DFT results

| Formula | Symmetry | System | Method | Remark | Result |
|---|---|---|---|---|---|
| La4Al2O9 | P21/c | Cl on O's site, site 4e at 0.43 0 0.11, in the growth that favours it most | r2SCAN with HSE06 band edges | further charges may be stable | formation energy at the VBM for charge state +1 -2.67 eV |
| Hf3O3N2 | Cmcm | interstitial N, in the growth that favours it most | r2SCAN with HSE06 band edges | further charges may be stable | formation energy at the VBM for charge state +3 -0.15 eV; formation energy at the VBM for charge state +2 1.06 eV; formation energy at the VBM for charge state +1 2.11 eV; formation energy at the VBM for charge state 0 3.63 eV; formation energy at the VBM for charge state -1 5.58 eV |
| diamond-cubic Ge | Fd-3m | Y on Ge's site, in the growth that favours it most | r2SCAN with HSE06 band edges | - | formation energy at the VBM for charge state -1 3.50 eV |
| wurtzite BeO | - | Ga substituting for Be ($\mathrm{Ga_{Be}}$), in the growth regime where the defect forms most readily | r2SCAN with HSE06 band edges | - | formation energy at the VBM for charge state +1 -2.63 eV; formation energy at the VBM for charge state 0 4.56 eV; formation energy at the VBM for charge state -1 11.51 eV; formation energy at the VBM for charge state -2 20.61 eV; formation energy at the VBM for charge state -3 29.16 eV |
| LaOSbZn | P4/nmm, tetragonal | interstitial H atom ($\mathrm{H_{i}}$), in the growth regime where the defect forms most readily | r2SCAN with HSE06 band edges | - | formation energy at the VBM for charge state +1 1.70 eV; formation energy at the VBM for charge state -1 2.04 eV |
| Ga$_2$P$_4$Sr$_3$ | C2/c, monoclinic | vacancy on the Ga sublattice ($\mathrm{V_{Ga}}$), in the growth regime where the defect forms most readily | r2SCAN with HSE06 band edges | - | formation energy at the VBM for charge state -3 4.47 eV |
| ilmenite-type ZnSnO3 | R-3 | Sn vacancy, in the growth that favours it most | r2SCAN with HSE06 band edges | further charges may be stable | formation energy at the VBM for charge state +1 4.49 eV; formation energy at the VBM for charge state 0 6.26 eV; formation energy at the VBM for charge state -1 8.60 eV; formation energy at the VBM for charge state -2 10.62 eV; formation energy at the VBM for charge state -3 13.01 eV; formation energy at the VBM for charge state -4 15.69 eV |
| Aurivillius-phase Bi$_2$Nb$_2$O$_9$Sr | Cmc2$_1$, orthorhombic | vacancy on the Bi sublattice ($\mathrm{V_{Bi}}$), in the growth regime where the defect forms most readily | r2SCAN with HSE06 band edges | - | formation energy at the VBM for charge state +3 1.74 eV; formation energy at the VBM for charge state +2 1.77 eV; formation energy at the VBM for charge state +1 3.06 eV; formation energy at the VBM for charge state 0 5.11 eV; formation energy at the VBM for charge state -3 8.49 eV |
| rhombohedral AlLaO$_3$ | - | vacancy on the Al sublattice ($\mathrm{V_{Al}}$), in the growth regime where the defect forms most readily | r2SCAN with HSE06 band edges | further charges may be stable | formation energy at the VBM for charge state -3 9.01 eV |
| huntite C$_4$CaMg$_3$O$_{12}$ | - | F substituting for O ($\mathrm{F_{O}}$), site 9e, (x, y, z) = (0.86, 0, 0.5), μ limit with the lowest defect E$_{form}$ | r2SCAN with HSE06 band edges | - | formation energy at the VBM for charge state +1 -1.06 eV; formation energy at the VBM for charge state 0 2.75 eV; formation energy at the VBM for charge state -1 7.08 eV |
| 2H-S$_2$W | - | Ti substituting for W ($\mathrm{Ti_{W}}$), in the growth regime where the defect forms most readily | r2SCAN+rVV10 with HSE06 band edges | - | formation energy at the VBM for charge state +1 1.69 eV; formation energy at the VBM for charge state 0 0.96 eV; formation energy at the VBM for charge state -1 1.30 eV; formation energy at the VBM for charge state -2 2.15 eV |
| Zn2Ti3O8 | P4332 | interstitial O, in the growth that favours it most | r2SCAN with HSE06 band edges | - | formation energy at the VBM for charge state +2 0.38 eV; formation energy at the VBM for charge state +1 1.31 eV; formation energy at the VBM for charge state 0 2.58 eV; formation energy at the VBM for charge state -1 5.76 eV |
| Cu2MgSiS4 | I-42m | Si on Mg's site, in the growth that favours it most | r2SCAN with HSE06 band edges | - | formation energy at the VBM for charge state +2 0.49 eV; formation energy at the VBM for charge state +1 1.46 eV; formation energy at the VBM for charge state 0 2.62 eV; formation energy at the VBM for charge state -1 4.96 eV; formation energy at the VBM for charge state -2 7.55 eV |
| GeSSe | P2$_1$/c, monoclinic | F substituting for Se ($\mathrm{F_{Se}}$), in the growth regime where the defect forms most readily | r2SCAN+rVV10 with HSE06 band edges | - | formation energy at the VBM for charge state +1 0.08 eV; formation energy at the VBM for charge state 0 1.23 eV; formation energy at the VBM for charge state -1 2.58 eV |
| rutile SnO2 | P42/mnm | P on O's site, in the growth that favours it most | r2SCAN with HSE06 band edges | further charges may be stable | formation energy at the VBM for charge state +1 3.27 eV; formation energy at the VBM for charge state 0 5.96 eV; formation energy at the VBM for charge state -1 8.97 eV |
| F$_7$SnY | P2$_1$/c, monoclinic | Sb substituting for Sn ($\mathrm{Sb_{Sn}}$), in the growth regime where the defect forms most readily | r2SCAN with HSE06 band edges | - | formation energy at the VBM for charge state +1 -4.41 eV; formation energy at the VBM for charge state -1 6.00 eV |
| ordered ZnGe$_{0.5}$Si$_{0.5}$N$_2$ | P2$_1$, monoclinic | O substituting for N ($\mathrm{O_{N}}$), 2a site (0.06, 0.34, 0.9), in equilibrium with the host's decomposition products | r2SCAN with HSE06 band edges | - | formation energy at the VBM for charge state +1 -1.83 eV; formation energy at the VBM for charge state 0 2.28 eV; formation energy at the VBM for charge state -1 7.07 eV |
| K4GeSe4 | P-43n | Cr on Ge's site, site 2a at 0 0 0, in the growth that favours it most | r2SCAN+rVV10 with HSE06 band edges | - | formation energy at the VBM for charge state +2 -0.24 eV; formation energy at the VBM for charge state +1 -0.49 eV; formation energy at the VBM for charge state 0 0.03 eV; formation energy at the VBM for charge state -1 2.49 eV; formation energy at the VBM for charge state -2 6.01 eV |
| Al$_2$C$_3$N$_6$ | R$\bar{3}$c, rhombohedral | interstitial Al ($\mathrm{Al_{i}}$), atomic chemical potentials pinned by the products of host decomposition | r2SCAN with HSE06 band edges | - | formation energy at the VBM for charge state +3 -3.25 eV; formation energy at the VBM for charge state +1 1.23 eV; formation energy at the VBM for charge state 0 4.63 eV; formation energy at the VBM for charge state -1 7.29 eV; formation energy at the VBM for charge state -2 11.42 eV |
| hexagonal Tb3CuSiSe7 | P6_3 | P substituting for Si (P_Si), Δμ at the growth limit of lowest defect ΔH_f | r2SCAN with HSE06 band edges | - | formation energy at the VBM for charge state +1 -0.59 eV; formation energy at the VBM for charge state 0 1.04 eV; formation energy at the VBM for charge state -1 2.73 eV |
| α-O$_6$P$_2$Zn | - | In substituting for Zn ($\mathrm{In_{Zn}}$), in the growth regime where the defect forms most readily | r2SCAN with HSE06 band edges | further charges may be stable | formation energy at the VBM for charge state +1 -3.37 eV; formation energy at the VBM for charge state 0 2.46 eV; formation energy at the VBM for charge state -1 8.21 eV |
| CdSe | P6$_3$mc, hexagonal | vacancy on the Cd sublattice ($\mathrm{V_{Cd}}$), Wyckoff position 2b at (1/3, 2/3, 0.25), growth conditions that minimize the defect formation energy | r2SCAN+rVV10 with HSE06 band edges | further charges may be stable | formation energy at the VBM for charge state +4 2.51 eV; formation energy at the VBM for charge state +3 1.83 eV; formation energy at the VBM for charge state +2 1.55 eV; formation energy at the VBM for charge state +1 2.65 eV; formation energy at the VBM for charge state 0 2.18 eV; formation energy at the VBM for charge state -1 2.47 eV |
| BaO$_8$P$_2$Sn | C2/m, monoclinic | Sb substituting for Sn ($\mathrm{Sb_{Sn}}$), in the growth regime where the defect forms most readily | r2SCAN with HSE06 band edges | - | formation energy at the VBM for charge state +1 -3.06 eV; formation energy at the VBM for charge state -1 4.39 eV |
| ordered Cd$_{0.2}$Zn$_{0.8}$Se | I$\bar{4}$m2, tetragonal | Se antisite on the Zn site ($\mathrm{Se_{Zn}}$), site 4e, (x, y, z) = (0, 0, 0.2), μ limit with the lowest defect E$_{form}$ | r2SCAN with HSE06 band edges | further charges may be stable | formation energy at the VBM for charge state +2 0.88 eV; formation energy at the VBM for charge state +1 1.09 eV; formation energy at the VBM for charge state 0 1.70 eV; formation energy at the VBM for charge state -1 3.51 eV; formation energy at the VBM for charge state -2 5.33 eV |
| LiMo$_4$Nd$_2$O$_{16}$Tl | C2/c, monoclinic | vacancy on the O sublattice ($\mathrm{V_{O}}$), 8f site at (0.23, 0.16, 0.87), most favorable growth conditions for the defect | r2SCAN with HSE06 band edges | - | formation energy at the VBM for charge state +2 -3.05 eV; formation energy at the VBM for charge state +1 -1.14 eV; formation energy at the VBM for charge state 0 1.64 eV; formation energy at the VBM for charge state -1 4.84 eV |
| Se$_4$Te$_2$W$_3$ | P$\bar{6}$m2, hexagonal | Se antisite on the W site ($\mathrm{Se_{W}}$), 1a site at x = 0, y = 0, z = 0, growth conditions giving the lowest defect formation energy | r2SCAN+rVV10 with HSE06 band edges | - | formation energy at the VBM for charge state +2 3.08 eV; formation energy at the VBM for charge state +1 3.34 eV; formation energy at the VBM for charge state 0 3.80 eV; formation energy at the VBM for charge state -1 4.67 eV; formation energy at the VBM for charge state -2 5.54 eV |
| SbScSe$_3$ | P2$_1$/m, monoclinic | Sc antisite on the Sb site ($\mathrm{Sc_{Sb}}$), in the growth regime where the defect forms most readily | r2SCAN+rVV10 with HSE06 band edges | - | formation energy at the VBM for charge state 0 0.23 eV |
| AgAl$_2$CuO$_4$ | P$\bar{6}$m2, hexagonal | interstitial O ($\mathrm{O_{i}}$), in the growth regime where the defect forms most readily | r2SCAN with HSE06 band edges | - | formation energy at the VBM for charge state 0 3.95 eV; formation energy at the VBM for charge state -2 6.84 eV |
| CdZnSe2 | I-42d | Zn vacancy, in the growth that favours it most | r2SCAN+rVV10 with HSE06 band edges | further charges may be stable | formation energy at the VBM for charge state +3 1.98 eV; formation energy at the VBM for charge state +2 1.71 eV; formation energy at the VBM for charge state 0 2.22 eV; formation energy at the VBM for charge state -1 2.46 eV; formation energy at the VBM for charge state -2 3.35 eV |
| DyPtSb | F-43m | O on Sb's site, in the growth that favours it most | r2SCAN with HSE06 band edges | - | formation energy at the VBM for charge state +1 4.58 eV; formation energy at the VBM for charge state 0 4.20 eV; formation energy at the VBM for charge state -1 4.44 eV; formation energy at the VBM for charge state -2 5.36 eV; formation energy at the VBM for charge state -3 6.50 eV |
| ordered Ga$_{0.75}$Al$_{0.25}$P | P$\bar{4}$3m, cubic | interstitial P ($\mathrm{P_{i}}$), in the growth regime where the defect forms most readily | r2SCAN with HSE06 band edges | - | formation energy at the VBM for charge state +3 2.88 eV; formation energy at the VBM for charge state +2 2.79 eV; formation energy at the VBM for charge state +1 2.62 eV; formation energy at the VBM for charge state 0 3.74 eV; formation energy at the VBM for charge state -1 5.02 eV |
| AlCuSe$_4$Zn$_2$ | I$\bar{4}$2m, tetragonal | F substituting for Se ($\mathrm{F_{Se}}$), in the growth regime where the defect forms most readily | r2SCAN with HSE06 band edges | - | formation energy at the VBM for charge state +1 1.09 eV; formation energy at the VBM for charge state 0 3.17 eV; formation energy at the VBM for charge state -1 4.38 eV |